Boltzmann equation in r²SCAN gives AlVO4 (space group P-1) a coherence fraction κC/(κP + κC) at 600 K from r2SCAN BTE calculations of 24.31 %, a ratio of maximum to minimum directional lattice thermal conductivity at 600 K from the Boltzmann transport equation with the r2SCAN functional of 1.30, a lattice thermal conductivity along the least conductive direction at 600 K (BTE, r2SCAN) of 3.58 W/mK, a mean fractional phonon linewidth at T = 600 K from r²SCAN Boltzmann transport calculations of 3.05 % and a mean phonon thermal conductivity at 600 K calculated with the r2SCAN functional of 4.13 W/mK.